## Y3Ir2In3 [P-62m]
r2SCAN results
volume per atom: 22.9 Å^3/atom

## hexagonal MgZr6Bi2 [P-62m], (10-10) face, 20.2 Å slab
MGGAC results
calculated bandgap: 0.00 eV

## Pd4Si [Cmmm]
r2SCAN results
bulk modulus B: 176 GPa
experimental value: Pd4Si (amorphous): bulk modulus = 178.5 GPa

## monoclinic PdTeO4 [C2/c]
PBEsol results
wavenumber of the lowest-lying optical phonon at the Brillouin zone centre (negative if imaginary): 100.6 cm-1

## tetragonal Sc4Bi2O [I4/mmm]
r2SCAN results
E_form: -1.36 eV/atom

## orthorhombic Y2ScRuGa3Ge2 [Amm2]
r2SCAN results
principal EFG component Vzz at the Ru site: 2.61 ×10²¹ V/m²
η of the EFG at Ru: 0.83
magnitude of CQ(Ru): 29.0 MHz
highest zero-field quadrupole resonance frequency of the Ru nuclei: 7.89 MHz
principal EFG component Vzz at the Ge site: -8.84 ×10²¹ V/m²
η of the EFG at Ge: 0.17

## rhombohedral Sc2Zr5B12N [R-3m], spin-orbit: if heavy
r2SCAN results
phonon-limited resistivity at room temperature along the most conductive direction (r2SCAN, with any spin-orbit correction): 12.72 μΩ-cm
r2SCAN electrical resistivity anisotropy ratio (max/min, including any SOC correction): 2.94
Ziman resistivity ρe-ph at T = 77 K (r²SCAN plus SOC correction, if any): 0.61 μΩ-cm
r2SCAN phonon-limited temperature coefficient of resistivity α at room temperature with any correction for spin-orbit coupling: 0.529 % per K
Drude scattering time τ at room temperature: 35.5 fs
plasma energy ħω_p (r2SCAN): 2.91 eV

## tetragonal CaRh2PdB [P4/mmm]
r2SCAN results
μ0M: 0.082 T
P(EF): -51 %